{"formula": "Mg3BN3", "sg": "P4/mmm", "xc": "r²SCAN+SOC", "remark": "The undoped crystal's own electrons and holes change the coefficient by 10 μV/K or more up to 10¹⁸ per cm³ at 600 K and up to 10¹⁹ at 900 K, and the second set's often at heavier doping and lower temperature too. Those values, of which some even have their sign reversed, hang on the gap, and on giving electrons and holes the same relaxation time. r2SCAN usually makes a gap too narrow. HSE06 gives these bands a gap of 1.26 eV", "intrinsic Seebeck coefficient along the a axis at 600 K [uV/K]": -128, "intrinsic Seebeck coefficient along the a axis at 900 K [uV/K]": -58, "c-axis Seebeck coefficient α_c (undoped, T = 600 K) [uV/K]": -571, "c-axis Seebeck coefficient α_c (undoped, T = 900 K) [uV/K]": -389}